First-principles data

With r²SCAN, we obtain for tetragonal AgRh2Y2 in P4/mbm a CIELAB lightness of 81, an a* (CIELAB colour) of 0.00, a CIELAB b* (+ yellow, − blue) of 1 and a C* of 1.

With r²SCAN+rVV10, we obtain for monoclinic C10H13N5OS in C2 an energy above the convex hull of 241 meV per atom, an E_coh per atom of 4.65 eV atom⁻¹ and a density ρ of 1.54 g/cc.

Calculations on monoclinic Al2La2Pd in C2/m with r²SCAN yield an ωp of 2.56 eV, a Fermi-surface rms average of vF of 2.95 ×10⁵ m/s, a bulk resistivity × electron mean free path of 24.5 ×10⁻¹⁶ Ω m², a smallest intraband plasma frequency of 2.13 eV, a maximum plasma frequency of 3.09 eV and a resistivity–mean free path product along the best axis of 18.6 ×10⁻¹⁶ Ω m².

With HLE16, we obtain for Ga2Te5 in C2/c an orientationally averaged effective hole mass (harmonic average) of 0.951 m_e.

With LDA, we obtain for tetragonal Bi2Fe in I4/mcm (up-up-down-down spin configuration) (remark: doubtful) an energy relative to the FM-initialized state of 110.5 meV per Fe atom.

With HSE06, we obtain for monoclinic O6PtRb3Sr2 in C2/m a computed bandgap energy of 1.3 eV.

With HSE06, we obtain for the orthorhombic Mg2O3Zn (110) surface in Cmc2_1 (t_film = 9.8 Å) an average distance from each atom to its closest neighbor of 1.929 angstrom, a separation of the film's two opposite outermost atomic planes of 8.108 angstrom and a closest atom–atom distance of 1.874 angstrom.

With r²SCAN, we obtain for the tetragonal AlTa2W (110) surface in P4/mmm (t_film = 7.0 Å) a work function φ of 4.9 eV.

With r²SCAN, we obtain for tetragonal Au4Ba2Ga3In in P-4m2 a reflectivity at 450 nm of 65 %, a reflectivity at 550 nm of 67 %, a reflectivity at 633 nm of 68 % and a reflectivity at 650 nm of 68 %.

Calculations on monoclinic Ca3IrO6 in P2_1/c with r²SCAN yield a Curie–Weiss temperature of -194 K.

Calculations on tetragonal Co5InSc2Si2 in P4/mbm with r²SCAN yield an average volume per atom of 14 Å^3/atom.

Calculations on NaGdTiO4 in Pbcm with r²SCAN yield a C11 of 153 GPa, a C12 of 102 GPa, a C13 of 94.3 GPa, a C22 of 189 GPa, a C23 of 60.0 GPa and a C33 of 209 GPa.